Simulation summary

DFT (PBEsol) run on LaIrSi3 [I4mm] finished: volume of the unit cell = 177.7 Å³, number of atoms in the cell = 10
MS1 run on tetragonal Ba2IrH5 [I4mm] finished: volume of the unit cell (16 atoms) = 262.7 Å³
r2SCAN meta-GGA run on monoclinic BaFeON [P21] finished: unit cell volume = 266.4 Å³, number of formula units Z = 4
HSE06 hybrid DFT run on perovskite NaFeF3 finished: conventional cell volume (Z = 4) = 247.1 Å³
r2SCAN+U+rVV10 run on trigonal Ca3Fe3SbSi2O14 [P321] finished: volume of the unit cell = 287.0 Å³, number of formula units Z = 1, volume per atom = 12.48 Å³
r2SCAN meta-GGA run on monoclinic Ag3V4S8 [Cm] finished: unit cell volume = 559.8 Å³, number of atoms in the cell = 30, volume per atom = 18.66 Å³
r2SCAN+rVV10 run on monoclinic ScWAs3 [C2/m] finished: unit cell volume = 379.6 Å³, number of atoms in the cell = 20, volume per atom = 18.98 Å³
HSE06+D3 run on orthorhombic ZrS3 [Cmcm] finished: volume of the unit cell = 343.4 Å³, number of formula units Z = 4
r2SCAN meta-GGA run on hexagonal WFe2 [P63/mmc] finished: volume of the unit cell = 154.8 Å³, number of atoms in the cell = 12
DFT (PBEsol) run on orthorhombic Rb4ZrTiSb4 [I222] finished: conventional cell volume = 816.2 Å³, number of atoms in the cell = 20
PET-OMat-S (machine-learned potential) run on tetragonal Ca2PtNi3P4 [P-4m2] finished: unit-cell volume (Z = 1) = 152.0 Å³
vdW-DF-cx run on α-MoSi2 finished: unit cell volume = 80.46 Å³, number of formula units Z = 2
PET-OMAD-S (machine-learned potential) run on MgZrGa6 [Cm] finished: unit cell volume = 810.8 Å³, number of formula units Z = 6, volume per atom = 16.89 Å³
DFT (PBE) run on cubic V3Mn3C [Fd-3m] finished: volume of the unit cell (112 atoms) = 1264 Å³
r2SCAN meta-GGA run on trigonal MgWN2 [P31] finished: unit-cell volume = 361.1 Å³, number of formula units Z = 9
r2SCAN+D4 run on cubic Na3TeF [Pm-3m] finished: unit cell volume (Z = 1) = 100.8 Å³